Formula  Symmetry  Case  Functional  Result
Ca2NiPd3Sn4  P-4m2  -  r²SCAN  nearest neighbours (Ni–Sn) 2.59 Å; nearest neighbours (Pd–Sn) 2.59 Å; nearest neighbours (Ca–Sn) 3.42 Å
AlRuO4  P21/c  (010) surface, ending in 2 O over AlRu, from the bulk band edges  r²SCAN  surface electron affinity 6.8 eV
BeMgGe2As4  No. 121  -  PET-OMat-S (machine-learned potential)  lowest optical phonon at the zone centre (negative if imaginary) 84.95 cm⁻¹
ordered AgTe0.5S0.5  No. 36  -  r²SCAN+rVV10  vibrational free energy (50 K) 20 meV/atom; vibrational free energy (100 K) 12 meV/atom; vibrational free energy (200 K) -18 meV/atom; vibrational free energy (298 K) -59 meV/atom; vibrational free energy (600 K) -230 meV/atom; vibrational free energy (1000 K) -516 meV/atom
SrCa4Cu2N4  No. 130  -  r²SCAN shifted to the HSE06 gap  refractive index at long wavelengths 2.47; electronic permittivity 6.11; refractive index at 589 nm 2.69; birefringence at long wavelengths 0.236; birefringence at 589 nm 0.505; onset of direct absorption at 1 per μm 1.36 eV
Tl4VSe4  No. 121  -  r²SCAN+rVV10  band centre from the Fermi level (filled shells, Se 4p) -3.06 eV
K2CuCoF6  No. 123  -  r²SCAN+U  site moments (Cu) -0.75 μB; site moments (Co) 2.63 μB
PbHg2F8  No. 121  -  r²SCAN  distance to the next valence band 0.09 eV